DFT results

Compound  Space group  Theory  Remark  Magnetic moment [μB/formula unit]
AgTaO$_{3}$  #167  r2SCAN meta-GGA  -  0.00
Ta$_{2}$VN$_{4}$  #119  r2SCAN meta-GGA  the magnetic order is undecided  1.30
SmPt3Zn2  P6/mmm  r2SCAN meta-GGA  4f moments left out  0.00
CrVO$_{4}$  #65  rSCAN  doubtful  3.0
CrNi$_{5}$  #123  DFT-LDA  doubtful; another spin order may be lower  1.8
NpCuSbO  #129  r2SCAN meta-GGA  another spin order may be lower  3.34
Na$_{2}$NiO$_{2}$  #166  PBEsol+SOC  another spin order may be lower  1.39
YAc$_{8}$Sc$_{7}$O$_{24}$  #2  r2SCAN meta-GGA  -  0.00